Ca2MnO2(OH)3 [P-1] was studied in r2SCAN+U+rVV10, where its unit cell volume (22 atoms) equals 243.8 Å³ and its volume per atom equals 11.08 Å³. Within revTPSS, Al4P3As [#38] is found to have a unit cell volume of 338.5 Å³ and a number of formula units Z of 2. Within r2SCAN, Rh2IrS6 [C2/m] is found to have a unit cell volume of 294.5 Å³ and a number of atoms in the cell of 18. Within r2SCAN, Y5Ge3S [P63/mcm] is found to have a unit cell volume (Z = 2) of 423.2 Å³. YRh6P4 [P-6] was studied in r2SCAN, where its unit cell volume equals 157.4 Å³ and its number of formula units Z equals 1. cubic gallium nitride was studied in LDA, where its unit cell volume equals 89.28 Å³, its number of atoms in the cell equals 8 and its volume per atom equals 11.16 Å³. RhNiP [F-43m] was studied in r2SCAN, where its unit cell volume equals 154.6 Å³, its number of formula units Z equals 4 and its volume per atom equals 12.88 Å³. KRhO2 [#160] was studied in revTPSS, where its unit cell volume (hexagonal axes, 12 atoms) equals 154.2 Å³ and its volume per atom equals 12.85 Å³. RbAgNiF6 [#216] was studied in r2SCAN+U, where its unit cell volume equals 535.7 Å³, its number of formula units Z equals 4 and its volume per atom equals 14.88 Å³. Within LDA, FeCoB2 [#119] is found to have a unit cell volume of 121.1 Å³ and a number of formula units Z of 4. Within r2SCAN, Pd3Ag7 [#12] is found to have a unit cell volume (20 atoms) of 329.4 Å³. Lu2AlSi2 [#71] was studied in MACE-MPA-0 (machine-learned potential), where its unit cell volume (10 atoms) equals 191.2 Å³. Within r2SCAN, SrCo2Al9 [#191] is found to have a unit cell volume (12 atoms) of 208.1 Å³. TaNb2WO6 [#146] was studied in r2SCAN+D3(BJ)-ATM, where its unit cell volume (hexagonal axes) equals 336.7 Å³ and its number of atoms in the cell equals 30. Dy2O2S (dysprosium oxysulfide) [#164] was studied in r2SCAN, where its unit cell volume (Z = 1) equals 81.70 Å³ and its volume per atom equals 16.34 Å³. Within PET-OMAD-S (machine-learned potential), SrTiN2 [#166] is found to have a unit cell volume (hexagonal axes, Z = 3) of 149.4 Å³. TiVC2 [R-3m] was studied in r2SCAN, where its unit cell volume (hexagonal axes, 12 atoms) equals 113.6 Å³. LiPN2 [#122] was studied in MACE-MPA-0 (machine-learned potential), where its unit cell volume (Z = 4) equals 152.5 Å³ and its volume per atom equals 9.534 Å³. CoIn2PbO6 [#146] was studied in PBEsol, where its unit cell volume (hexagonal axes) equals 374.4 Å³ and its number of formula units Z equals 3. Within r2SCAN+rVV10, GeSe2 (germanium diselenide) [#43] is found to have a unit cell volume of 2100 Å³, a number of formula units Z of 24 and a volume per atom of 29.16 Å³. γ-Cu3Sn [Fm-3m] was studied in PET-OMat-S (machine-learned potential), where its unit cell volume equals 232.7 Å³, its number of atoms in the cell equals 16 and its volume per atom equals 14.54 Å³. Within r2SCAN, Ti3MnIr4 [#123] is found to have a unit cell volume (Z = 1) of 118.1 Å³. KNaIn2I2Br2 [#10] was studied in HSE06, where its unit cell volume equals 310.1 Å³ and its number of formula units Z equals 1. Within r2SCAN, V2Ni3Ga [Cmmm] is found to have a unit cell volume (12 atoms) of 145.3 Å³. Within PBE, InAuO [#123] is found to have a unit cell volume of 54.81 Å³ and a number of formula units Z of 1. Within r2SCAN, juangodoyite Na2Cu(CO3)2 [P21/c] is found to have a unit cell volume of 253.2 Å³ and a number of atoms in the cell of 22. Y5GaAl4 [#123] was studied in r2SCAN, where its unit cell volume equals 232.4 Å³ and its number of formula units Z equals 1. WNbTe4 [#35] was studied in rev-vdW-DF2, where its unit cell volume (Z = 2) equals 314.6 Å³ and its volume per atom equals 26.22 Å³. HgAl2Te4 [I-4] was studied in r2SCAN, where its unit cell volume equals 461.3 Å³ and its number of atoms in the cell equals 14. Within BEEF-vdW, eulytite-type bismuth germanate is found to have a unit cell volume of 1246 Å³, a number of atoms in the cell of 76 and a volume per atom of 16.40 Å³. Within r2SCAN+rVV10, Sn3As2Te2S4 [#166] is found to have a unit cell volume (hexagonal axes) of 817.1 Å³, a number of atoms in the cell of 33 and a volume per atom of 24.76 Å³. B2 NiGa was studied in r2SCAN, where its unit cell volume (Z = 1) equals 23.82 Å³.